DFT results

When Pb4Po3Te in Pm-3m is calculated with optB88-vdW, the Poisson's ratio (Hill) is 0.262, the speed of sound (longitudinal, polycrystalline) is 2.803 km s⁻¹, the aggregate shear-wave velocity VS is 1.593 km s⁻¹ and the Debye temperature derived from elastic moduli is 158.7 K.
We ran r2SCAN+rVV10 on ordered Bi2Te0.5S2.5 in C2/m and found that its hull distance is 134 meV atom⁻¹, its cohesive energy (E_coh) is 3.10 eV atom⁻¹, its volumetric mass density is 6.31 g/cc and its ΔHf (incl. SOC) is -0.173 eV atom⁻¹.
When a (10-11) slab of Zr3GeN2 in P63/mmc is calculated with DFT (r2SCAN), the surface energy per unit area is 1.7 J/m².
We ran r2SCAN+U on Fr2PuCl6 in P-3m1 and found that its hull distance is 0.0 meV atom⁻¹ and its volumetric mass density is 4.86 g/cc.
We ran hybrid DFT (HSE06) on a vacancy of Ge next to interstitial F in zinc-blende SiGe in F-43m (an ordered alloy) (remark: v_Ge–F_i(0) can rearrange into a lower defect; v_Ge–F_i can rearrange into a lower defect) and found that its metastable acceptor ionization energy (0/−) is 0.01 eV and its metastable (0/−) level's depth below the conduction band minimum is 1.09 eV.
We ran DFT (r2SCAN) on Au4Zn2Sn3 in C2/m and found that its C_abs/V of a small sphere in water (400–700 nm) is 10 μm²/μm³ and its C_abs/V of a small sphere in water (700–1350 nm) is 2.5 μm²/μm³.
When Y5Mg4Ru4 in I4/m is calculated with DFT (r2SCAN), the ε1 at 633 nm is -5.8 and the Im(ε) at 633 nm is 23.
When Mg2CuGaSe4 in I-4 (4 GPa) is calculated with LDA+U, the theoretical minimum direct band gap is 1.456 eV.
We ran r2SCAN+rVV10 on Pb2SiSe4 in P21/c and found that its EFG Vzz (Si) is -0.39 ×10²¹ V/m² and its asymmetry parameter η of the Si EFG tensor is 0.77.
We ran DFT (r2SCAN) on MgNiPd4Ga2 in P4/mmm and found that its electronic DOS at the Fermi energy is 0.19 per eV per atom.
When HRhS2 in Pmn21 (-1.6% equibiaxial strain in (010)) is calculated with r2SCAN+D3(BJ), the theoretical minimum direct band gap is 0.725 eV.
When RuRh3Al4 in P4/mmm is calculated with HISS, the min. optical phonon freq. at Γ (imag. as negative) is 102.0 cm⁻¹.
We ran DFT (r2SCAN) on La3AgSiSe7 in P63 and found that its 298 K rms displacement ⟨u_c²⟩^(1/2) of selenium atoms is 0.096 Å and its u_rms of Se perpendicular to c at 298 K is 0.097 Å.
When LiB5O7(OH)2 in P21/c is calculated with DFT (r2SCAN), the single-crystal elastic constant C46 is 4.9 GPa.
We ran PBEsol+DMFT on C15 ScNi2 and found that its largest screened d-shell local moment in the paramagnetic phase is 0.047 μB, its max. instantaneous d moment is 1.018 μB and its quasiparticle mass enhancement is 1.240.
When Ba5Ta2O9(O2) in C2/c is calculated with hybrid DFT (HSE06), the optical dielectric constant is 3.72, the real part of the refractive index is 1.93, the optical anisotropy Δn is 0.036, the normal-incidence reflectance below the band gap is 0.101 and the electronic polarizability is 33.2 Å³ per formula unit.
When R-3m YOF(0001) on Cm AlGa3N4(010) [wurtzite (11-20)] is calculated with r2SCAN+rVV10 with HSE06 band edges, the valence band offset ΔEv (positive if lower in AlGa3N4) is -1.96 eV and the conduction band offset ΔEc (positive if lower in AlGa3N4) is 0.967 eV.
When N on the O site in rutile (titania) (under the most favorable growth conditions for the defect) is calculated with r2SCAN with HSE06 band edges (remark: further charges may be stable), the ΔEf(q = +3) with the Fermi energy at the VBM is -1.48 eV, the ΔEf(q = +2) with the Fermi energy at the VBM is 0.03 eV, the ΔEf(q = +1) with the Fermi energy at the VBM is 1.47 eV, the ΔEf(q = 0) with the Fermi energy at the VBM is 2.42 eV and the ΔEf(q = -1) with the Fermi energy at the VBM is 3.66 eV.
We ran r2SCAN+rVV10 on C12H24Br8Fe3N24 in P-3 and found that its average Fe Bader charge is 1.34 e, its average C Bader charge is 0.70 e, its average N Bader charge is -0.46 e, its average H Bader charge is 0.12 e and its average Br Bader charge is -0.54 e.
We ran hybrid DFT (HSE06) on PrAsS in Pnma and found that its Seebeck tensor component Scc at 300 K without doping is 35 uV/K, its Seebeck tensor component Scc at 600 K without doping is 40 uV/K and its Seebeck tensor component Scc at 900 K without doping is 29 uV/K.
When P63/mmc La(0001) on R-3 La4Ti3O12(0001) is calculated with r2SCAN+rVV10, the shortest distance across the interface is 2.43 Å and the interfacial dipole energy is 1.42 eV.
When monoclinic Cu2SiS3 is calculated with r2SCAN+rVV10, the elastic shear modulus is 39 GPa and the Young's modulus of elasticity is 103 GPa.
We ran r2SCAN+rVV10 on amorphous hafnium titanium zirconium oxide (Ti/(Hf+Ti+Zr) = 0.09, Zr/(Hf+Ti+Zr) = 0.08) (remark: a learned potential made the glass) and found that its harmonic phonon specific heat at 100 K is 0.123 kJ/(kg K), its harmonic phonon specific heat at 150 K is 0.184 kJ/(kg K), its harmonic phonon specific heat at 200 K is 0.232 kJ/(kg K), its harmonic phonon specific heat at 250 K is 0.268 kJ/(kg K), its harmonic phonon specific heat at 300 K is 0.295 kJ/(kg K) and its harmonic phonon specific heat at 400 K is 0.328 kJ/(kg K).
When TiIn2AlO6 in R3 (+2% equibiaxial strain in (0001)) is calculated with DFT (r2SCAN), the electronic density of states near the Fermi level (within about 0.2 eV) is 0.411 states/eV per atom, the spin polarization around the Fermi energy is 92.17 %, the largest local spin magnetic moment μ_spin is 0.732 μB, the strain energy is 9.812 meV atom⁻¹ and the mean in-plane stress (negative in compression) is 7.496 GPa.
When La13Gd3O24 in C2 is calculated with DFT (r2SCAN), the average on-site harmonic force constant for lanthanum is 202 N/m, the average on-site harmonic force constant for gadolinium is 211 N/m and the average on-site harmonic force constant for oxygen is 118 N/m.
When LaAmO4 in R-3m is calculated with DFT (r2SCAN), the net magnetization is 0.7 Bohr magnetons per atom.
When Hf3C2P in P63/mmc is calculated with DFT (r2SCAN), the theoretical band gap is 0.0 eV.
As measured, PdSi (Pnma) has a formation enthalpy of -57.7 kJ/mol, or -0.299 eV/atom (298 K). When MnP-type palladium monosilicide in Pnma is calculated with DFT (r2SCAN), the E_form is -0.5 eV atom⁻¹.
We ran DFT (r2SCAN) on BiPb2TaO6 in I4/m and found that its E_form is -1.9 eV atom⁻¹.
We ran DFT (r2SCAN) on Pr2Ir3Ge5 in Ibam and found that its imaginary part of the interband dielectric function at 0.5 eV is 62, its imaginary part of the interband dielectric function at 0.75 eV is 31, its imaginary part of the interband dielectric function at 1 eV is 21, its imaginary part of the interband dielectric function at 1.25 eV is 22, its imaginary part of the interband dielectric function at 1.5 eV is 19 and its imaginary part of the interband dielectric function at 2 eV is 15.
We ran DFT (r2SCAN) on Y6RhAl2 in P-62m and found that its average Bader volume per Y atom is 20.6 Å3, its average Bader volume per Rh atom is 37.7 Å3 and its average Bader volume per Al atom is 40.2 Å3.
When a (100) slab of K2CdSbH in P21/m (14.1 Å thick) is calculated with LAK, the surface EA is 1.0 eV.